First-principles data

With r2SCAN+rVV10, we obtain for cubic LaMg (111) on top of hexagonal WS2 (0001) (remark: this method failed a lab check: work of separation) an ideal work of separation (W_sep) of 1.06 J m-2. With r2SCAN+rVV10, we obtain for hexagonal WN (0001) on top of cubic Na2Te (111) a shortest interfacial contact distance of 2.76 Å and a dipole potential step across the interface of 3.31 eV. Calculations on Ra2SrCd6As6 in P-31m with TASK yield a harmonic average of the effective mass of holes over crystal directions of 0.181 mₑ. Calculations on orthorhombic RbO (011) covered by tetragonal CoSn2 (101) with r2SCAN+rVV10 with HSE06 band edges (remark: this method failed a lab check: a barrier's change between two metals on one substrate) yield a Schottky barrier height for electrons of 2.66 eV and a Schottky barrier height for holes of 0.84 eV. Calculations on substitutional Cd on the Pd site (Cd(Pd)) in A15 PdTi3 (1 in 8) with r2SCAN+SOC yield a ΔE_sub of 1.36 eV. With r2SCAN+rVV10, we obtain for R-3m Sr3V2O8(01-12) on P42/nmc HfO2(001) an ideal work of separation (W_sep) of 1.09 J m-2, a shortest interfacial contact distance of 2.13 Å and a dipole potential step across the interface of -2.19 eV. Calculations on K2PuS4U in No. 10 with r2SCAN+rVV10 yield an average Bader volume of K of 20.9 Å^3, an average Bader volume of U of 21.3 Å^3, an average Bader volume of Pu of 21.1 Å^3 and an average Bader volume of S of 32.6 Å^3. With DFT (r2SCAN), we obtain for Ni4Y3 in No. 63 an ε″ (interband, 0.5 eV) of 71, an ε″ (interband, 0.75 eV) of 53, an ε″ (interband, 1 eV) of 41, an ε″ (interband, 1.25 eV) of 38, an ε″ (interband, 1.5 eV) of 28 and an ε″ (interband, 2 eV) of 20. Calculations on Cu3Pd3Sc2 in No. 47 with DFT (r2SCAN) yield an avg. Im ε_inter for λ from 800 to 2500 nm of 28. Calculations on Cs2Ni3S4 in No. 194 with r2SCAN+SOC (remark: The undoped crystal's own electrons and holes change the coefficient by 10 μV/K or more up to 10¹⁹ per cm³ at 900 K, and the second set's often at heavier doping and lower temperature too. Those values, of which some even have their sign reversed, hang on the gap, and on giving electrons and holes the same relaxation time. r2SCAN usually makes a gap too narrow) yield an intrinsic electrical conductivity in the a direction divided by the relaxation time at 600 K of 0.00063 ×10¹⁸ per Ω m s and an intrinsic electrical conductivity in the a direction divided by the relaxation time at 900 K of 0.034 ×10¹⁸ per Ω m s. With DFT (r2SCAN), we obtain for LaZnSi in Pmmm a N(EF) of 0.58 per eV per atom. Calculations on SrRh2Zn in R-3m with DFT (PBEsol) yield a bulk modulus K of 81 GPa. With r2SCAN+rVV10, we obtain for a K2PdSe2(011) slab in No. 71 (K-terminated, with Se beneath) an E_surf of 0.37 J m-2. With r2SCAN+rVV10, we obtain for Na2UO4 in P2/m a magnetic moment per atom of 0.00 μB per atom. Calculations on AtCu2I in No. 122 with DFT (r2SCAN) yield a magnetic moment per atom of 0.00 μB per atom. Calculations on substitutional Ge on the P site (Ge(P)) in CsHNaP in No. 156 (16.7% Ge) with AM05 yield a calculated maximum bandgap in the neighbourhood of the Fermi energy of 0.504 eV and a calculated occupied-unoccupied gap of 0.000 eV. With DFT (r2SCAN), we obtain for Zr2CuAs in P21/m an orbital-resolved DOS at EF for Zr 4d (eV⁻¹ per Zr atom) of 1.07, an orbital-resolved DOS at EF for Cu 3d (eV⁻¹ per Cu atom) of 0.18, an orbital-resolved DOS at EF for As 4s (eV⁻¹ per As atom) of 0.010 and an orbital-resolved DOS at EF for As 4p (eV⁻¹ per As atom) of 0.073. Calculations on orthorhombic cobalt monophosphide with DFT (r2SCAN) yield a free-carrier plasma energy without interband screening of 3.93 eV, a lowest unscreened intraband plasma energy over electric-field directions of 3.66 eV, a lowest plasmon energy of 22.41 eV, a solar-weighted absorptance of an optically thick sample of 52 %, a visible light transmittance of a 10 nm film of 25 % and a hyperbolic window width of 0.00 eV. Calculations on MoSe2Te4W2 in No. 187 with r2SCAN+rVV10 shifted to the HSE06 gap yield a zero-frequency electronic refractive index of 3.74, an electronic dielectric constant of 14.0, a n(589 nm) of 4.33, a birefringence Δn at long wavelengths of 0.832, a refractive-index anisotropy at 589 nm of 0.956 and a lowest photon energy with direct absorption coefficient α_dir ≥ 1 μm⁻¹ of 1.37 eV. Calculations on Ni3Pt in No. 194 (double counting: fixed, bands: r2scan, kelvin: 600) with r2SCAN+DMFT at 600 K with a fixed double counting, paramagnetic yield a calculated paramagnetic-phase band gap from dynamical mean-field theory of 0.0 eV, a maximum single-axis long-lived local moment of the paramagnetic phase from DMFT of 0.29 μB and a largest unscreened (instantaneous) local moment along one axis within DMFT of 1.04 μB. With DFT (PBEsol), we obtain for a (100)-oriented slab of GeRu2Ta (about 8 Å thick (on the ordered crystal's own axes), with Fe for the outermost Ru) a magnetic moment per atom of 0.37 μB per atom. Calculations on CaSb in P63/mmc with r2SCAN+rVV10 (remark: metallic, and in good metals electrons carry most of the heat) yield a bulk-to-shear modulus ratio of 1.81, a longitudinal speed of sound of 4.21 km/s, a sound velocity vT (shear mode) of 2.37 km/s, a vm of 2.64 km/s, a ΘD of 248 K and a minimum lattice thermal conductivity κ_min of 0.49 W m⁻¹ K⁻¹. With PBEsol+DMFT at 600 K with a fixed double counting, we obtain for L12 MnPd3 in No. 221 a magnetic-ion contribution to the states at the poorer edge of the DMFT gap (0 if there is no gap or a wide band sets it) of 0.00 % and an average long-lived magnetic moment of the Mn atoms from DMFT of 4.13 μB. With hybrid DFT (HSE06), we obtain for Ag2Fr2Se4Ti in No. 21 a calculated VBM–CBM gap of 2.15 eV. Calculations on Te vacancy in Rb2Hg2SnTe4 in C2/m (site 4i at 0.49 0 0.25, in the growth that favours it most) with r2SCAN+rVV10 with HSE06 band edges (remark: further charges may be stable) yield a charge-state +2 formation energy (EF at the VB maximum) of 0.21 eV and a charge-state 0 formation energy (EF at the VB maximum) of 0.07 eV. Calculations on PPa4SSe2 in No. 10 with DFT (r2SCAN) yield a volume of 22.7 A^3/atom. Calculations on Bi12O20Ti in No. 197 with DFT (r2SCAN) yield an ωLO,max of 688 cm^-1. Calculations on Rb2PbHgI6 in P1 with r2SCAN+rVV10 yield a heat of formation of -0.97 eV atom⁻¹. Calculations on substitutional La on the Hg site (La(Hg)) in Cu2HgS3SeSn in No. 8 (in the growth that favours it most) with r2SCAN with HSE06 band edges yield a formation energy with the Fermi level at midgap of 1.24 eV. With DFT (r2SCAN), we obtain for AuMg3Pd2Y3 in No. 189 a real part of the dielectric function at 633 nm of -8.4 and an ε″(633 nm) of 16. Calculations on B2C6Ca in No. 42 (at 300 K) with DFT (r2SCAN) yield a median free path of the heat carriers of 35 nm, a median group velocity of heat-carrying phonons of 9.9 km/s and a τ_median of heat-conducting phonons of 3.4 ps. With DFT (r2SCAN), we obtain for Y3SbO3 in C2/m a me* (5° from [101]) of 1.9 mₑ, an effective mass of electrons along the crystallographic b axis of 2.8 mₑ and a me* (2° from [10−1]) of 8.0 mₑ.